First-principles data

tetragonal Sc₅AgGa₄ (#123)
functional: r²SCAN
interband imaginary permittivity ε″ at 0.5 eV: 33
interband imaginary permittivity ε″ at 0.75 eV: 30
interband imaginary permittivity ε″ at 1 eV: 33
interband imaginary permittivity ε″ at 1.25 eV: 42
interband imaginary permittivity ε″ at 1.5 eV: 35
interband imaginary permittivity ε″ at 2 eV: 22

triclinic Cr(SO₄)F (#2), at 600 K
functional: r2SCAN+U
cubic force at classical thermal amplitudes (% of harmonic): 19
percent 4-phonon contribution to τ⁻¹ of heat-carrying phonons: 35
Wigner coherence term as a percentage of total κL: 20

cubic Ti₃Pd (#223), Ag(Pd) defect, 1 in 8
functional: r²SCAN
ΔE_sub: 1.45 eV

monoclinic magnesium hydrogen selenite (#14), electron transport
functional: r2SCAN + SOC
Seebeck coefficient (1e+18 cm⁻³ doping, 600 K): -681 μV K⁻¹
Seebeck coefficient (1e+19 cm⁻³ doping, 600 K): -483 μV K⁻¹
Seebeck coefficient (1e+20 cm⁻³ doping, 600 K): -288 μV K⁻¹
Seebeck coefficient (1e+21 cm⁻³ doping, 600 K): -121 μV K⁻¹

monoclinic MgZnGeSe₂S₂ (#5)
functional: PBEsol+D3(BJ)
heat of formation: -0.72 eV atom⁻¹

tetragonal Ti₂PtCu₂AuZn₂ (#115)
functional: r²SCAN
unscreened plasma energy of the conduction electrons: 3.65 eV
lowest plasmon frequency: 13.77 eV
absorptance averaged over the solar spectrum in the opaque limit: 46 %
visible light transmittance of a 10 nm film: 29 %
energy width ΔE of the hyperbolic window: 0.00 eV
average imaginary part of the interband relative permittivity (800–2500 nm): 30

La8ZnAl2 (Immm)
functional: r²SCAN
absorption cross section per unit volume of a small sphere in water from 400 to 700 nm: 15 μm²/μm³
absorption cross section per unit volume of a small sphere in water from 700 to 1350 nm: 3.5 μm²/μm³

monoclinic Sr₂Zn₂As₃ (#12)
functional: r2SCAN + SOC
remark: The undoped crystal's own electrons and holes change the coefficient by 10 μV/K or more up to 10¹⁹ per cm³ at 600 K and up to 10¹⁹ at 900 K, and the second set's often at heavier doping and lower temperature too. Those values hang on the gap, and on giving electrons and holes the same relaxation time. r2SCAN usually makes a gap too narrow. HSE06 gives these bands a gap of 0.65 eV
S (undoped, 300 K): -116 μV K⁻¹
S (undoped, 600 K): -25 μV K⁻¹
S (undoped, 900 K): 11 μV K⁻¹

Sb2SSeTe, Ge substituting for Sb (site 4 of 6) in a sheet, 1 in 18
functional: SCAN+rVV10
remark: doubtful: it includes the strain energy of another functional's geometry
ΔE_sub: 0.68 eV

trigonal Ag₂Zn₄Al₃ (#156)
functional: r²SCAN
ρλ figure of merit along the worst transport axis: 12.6 ×10⁻¹⁶ Ω m²

orthorhombic PuOBr₂ (#71)
functional: r2SCAN+rVV10
hole mass along the a-axis: 1.2 m0

LiMgPdSn (F-43m)
functional: r²SCAN
reflectance at 450 nm: 45 %
reflectance at 550 nm: 20 %
reflectance at 633 nm: 17 %
reflectance at 650 nm: 41 %

tetragonal Hf₃TiRh₂ (#123)
functional: r²SCAN
shortest Hf–Rh distance: 2.80 Å
shortest Hf–Ti distance: 2.93 Å

Rb3V3O8 (P-3m1)
functional: r2SCAN+U
B0: 61 GPa

monoclinic Rb₂CrO₃ (#15)
functional: r2SCAN+U
μ_Cr: 1.59 Bohr magnetons

In2HfF6 (P-3m1)
functional: r2SCAN+rVV10
hull distance: 66 meV per atom
crystal binding energy relative to isolated atoms: 4.99 eV atom⁻¹
mass density: 4.80 g/cc
heat of formation with spin-orbit effects included: -3.062 eV atom⁻¹

orthorhombic Al₂SbAs (#25), no spin
functional: r2SCAN+rVV10
mass density: 4.03 g/cc
crystal binding energy relative to isolated atoms: 3.73 eV atom⁻¹

triclinic C₁₂H₁₁F₃N₆ (#2)
functional: r2SCAN+rVV10
theoretical smallest direct band-gap energy Eg,dir: 3.92 eV

GaAsSb (75% Sb)/AlAs heterojunction grown on In₀.₂₇₅Al₀.₇₂₅As(001)
functional: HSE06 + SOC
conduction band offset ΔEc (positive if lower in GaAs₀.₂₅Sb₀.₇₅): -0.173 eV
valence band offset ΔEv (positive if lower in AlAs): 1.28 eV
theoretical bandgap of GaAs₀.₂₅Sb₀.₇₅: 0.696 eV
theoretical bandgap of AlAs: 1.81 eV

tetragonal Ag₂MgSnS₄ (#82), N(S) defect, in the growth that favours it most
functional: r2SCAN with HSE06 band edges
defect formation energy of the +3 charge state for EF at the valence band edge: 4.19 eV
defect formation energy of the +2 charge state for EF at the valence band edge: 3.87 eV
defect formation energy of the +1 charge state for EF at the valence band edge: 4.37 eV
defect formation energy of the 0 charge state for EF at the valence band edge: 3.63 eV
defect formation energy of the -1 charge state for EF at the valence band edge: 4.50 eV

C10H6N2Se2 (P-1)
functional: PET-OMAD-S+D3(BJ) (machine-learned potential)
mean atomic volume: 11.6 Å3/atom

NaDyP2S6 (P-1)
functional: r²SCAN
electron band mass: 1.10 m0

monoclinic V₆CP₂ (#12)
functional: r²SCAN
interband imaginary permittivity ε″ at 0.5 eV: 81
interband imaginary permittivity ε″ at 0.75 eV: 57
interband imaginary permittivity ε″ at 1 eV: 40
interband imaginary permittivity ε″ at 1.25 eV: 37
interband imaginary permittivity ε″ at 1.5 eV: 33
interband imaginary permittivity ε″ at 2 eV: 24

RhZn2 (Pnma)
functional: r²SCAN
Rh-site Vzz: -2.51 ×10²¹ V/m²
Rh-site field-gradient asymmetry parameter: 0.75

monoclinic TaVNi₆ (#11), 2 + 2 superlattice
functional: r²SCAN
mean atomic volume: 11.5 Å3/atom

trigonal cesium nitrite (#152), Ca(Cs) defect
functional: DD-RSH-CAM
transition level ε(+/0) measured from the VBM: 5.78 eV
transition level ε(+/0) measured down from the CBM: 1.92 eV

trirutile zinc tantalate, F(O) defect, site 8j at 0.3 0.3 0.32, in the growth that favours it most
functional: r2SCAN with HSE06 band edges
remark: further charges may be stable
defect formation energy of the +1 charge state for EF at the valence band edge: -2.98 eV

rhombohedral arsenic trioxide (#160), -3% uniaxial strain along [1-100]
functional: HSE06+BSE
binding energy E_bind of the lowest momentum-direct exciton: 0.730 eV
optical gap (lowest bright exciton): 4.072 eV
n at 589 nm including e–h interaction: 2.005
experiment: unstrained As2O3 (phase not stated): refractive index = 1.755 (at 589 nm, cation coordination 3, mean if anisotropic)

benitoite (BaTiSi₃O₉)
functional: LAK
single-crystal elastic constant C33: 226 GPa
single-crystal elastic constant C44: 62.6 GPa
single-crystal elastic constant C66: 64.8 GPa

trigonal bismuth oxysulfide (#164)
functional: r²SCAN
VB1–VB2 splitting: 0.75 eV

rhombohedral CdCr₂VO₆ (#146)
functional: SevenNet-0 (machine-learned potential)
remark: without LO-TO splitting
highest phonon wavenumber at q = 0 (without LO–TO splitting): 603 1/cm

monoclinic Rb₂UIBr₅ (#8)
functional: r2SCAN+U
average Bader volume per Rb atom: 31.8 Å³
average Bader volume per U atom: 20.3 Å³
average Bader volume per I atom: 53.1 Å³
average Bader volume per Br atom: 43.7 Å³